Computed values

Calculations on AlPS4 (aluminum thiophosphate) [P21/c, No. 14] with r2SCAN+rVV10 yield a total magnetic moment of 0.00 μB per formula unit.
Calculations on NbCu2 [Fd-3m, No. 227] with TM (remark: doubtful: a missing or small moment may come from starting with too little spin, or none) yield a magnetic moment of 0.00 μB per formula unit.
With HSE12s, we obtain for VZr2Se2S4 [C2/m, No. 12] (remark: another spin order may be lower) a net magnetic moment per formula unit of 1.00 μB.
Calculations on zinc blende cuprous bromide with rev-vdW-DF2 yield a total spin moment of 0.00 μB per formula unit.